First-principles data

Q: What does DFT-r2SCAN give for SrFe₄Sb₁₂ [Im3̄]?
A: The E_form is -0.10 eV per atom.

Q: What does DFT-r2SCAN give for Mg2Ni3Ir [R-3m]?
A: The E_form is -0.23 eV per atom.

Q: What does r2SCAN+U give for PbMgMn₂F₈ [Cmmm]?
A: The E_form is -3.02 eV per atom.

Task: estimate the DFT-PBEsol result for Zr₃Pt₃Al₂Ga [Amm2].
Answer: E_form -1.05 eV per atom

Q: What does r2SCAN+D3 give for AlV4S8 [F-43m]?
A: The E_form is -1.21 eV per atom.

Q: What does DFT-r2SCAN give for Sr3Ga2O6 [I4/mmm]?
A: The E_form is -2.65 eV per atom.

Q: What does DFT-r2SCAN give for Zr₄RuRh₃ [Amm2]?
A: The E_form is -0.83 eV per atom.

Q: What does r2SCAN+rVV10 give for Y₂GeTe [R3̄m]?
A: The E_form is -1.43 eV per atom.

Q: What does DFT-PBEsol give for Cu₃Ta₂O₈ [P1̄]?
A: The E_form is -1.76 eV per atom.

Q: What does r2SCAN+rVV10 give for C₂H₁₀GaN [C2/c]?
A: The E_form is -0.12 eV per atom.

Task: estimate the MACE-MPA-0 (machine-learned potential) result for WCu₅ [R32].
Answer: E_form 0.32 eV per atom

Q: What does DFT-r2SCAN give for NaFeH₃ [Pm3̄m]?
A: The E_form is 0.01 eV per atom.

Task: estimate the DFT-r2SCAN result for CaY₂HfAs₄ [P2/m].
Answer: E_form -1.53 eV per atom

Task: estimate the DFT-r2SCAN result for Ce₂NpTaN₆ [P2₁/c].
Answer: E_form -1.52 eV per atom

Q: What does DFT-PBEsol give for SnSi₅Ge₆ [C222]?
A: The E_form is 0.04 eV per atom.

Q: What does r2SCAN+rVV10 give for KNaHfBr6 [P-31c]?
A: The E_form is -1.73 eV per atom.

Q: What does PET-OMAD-S (machine-learned potential) give for In4Al2P3As3 [P3m1]?
A: The E_form is -0.28 eV per atom.

Task: estimate the DFT-r2SCAN result for Mg₄Pt₅Sn₆ [R3m].
Answer: E_form -0.69 eV per atom

Q: What does DFT-HSE06 give for W₄Ni₃ [P6/mmm]?
A: The E_form is 0.25 eV per atom.

Task: estimate the r2SCAN+rVV10 result for CsRb₃MgI₆ [R3̄c].
Answer: E_form -1.59 eV per atom

Q: What does r2SCAN+U give for Co₃FeO₈ [Cc]?
A: The E_form is -0.91 eV per atom.

Q: What does DFT-HSE06 give for CuIn₂AsSe₂ [I4̄m2]?
A: The E_form is -0.51 eV per atom.

Task: estimate the DFT-r2SCAN result for Mn2Fe4Ge2C [Fmmm].
Answer: E_form 0.03 eV per atom

Q: What does DFT-r2SCAN give for YTi₂Ir₂ [I4/mmm]?
A: The E_form is -0.90 eV per atom.

Task: estimate the r2SCAN+U result for Ba₄Y₂Cu₅PdO₁₄ [Pmmm].
Answer: E_form -2.09 eV per atom

Q: What does r2SCAN+rVV10 give for BaSb₂O(BO₃)₂ [P6₃/m]?
A: The E_form is -2.25 eV per atom.

Task: estimate the PBEsol+D3(BJ) result for Cd₂AlNO₂ [Cmc2₁].
Answer: E_form -1.24 eV per atom

Q: What does DFT-r2SCAN give for Sr₂RhCuZn₆ [Fm3̄m]?
A: The E_form is -0.22 eV per atom.

Q: What does r2SCAN+rVV10 give for BaSr₂Bi₂ [P3̄m1]?
A: The E_form is -1.13 eV per atom.

Q: What does DFT-r2SCAN give for Zr₄SnC₃ [P6₃/mmc]?
A: The E_form is -0.96 eV per atom.

Q: What does DFT-r2SCAN give for Au₃TaSe₄ [P4̄3m] (remark: doubtful: two programs disagree under PBEsol)?
A: The E_form is -0.36 eV per atom.

Task: estimate the DFT-r2SCAN result for Sr₂Cu₄ZnGa₃ [P4̄m2].
Answer: E_form -0.27 eV per atom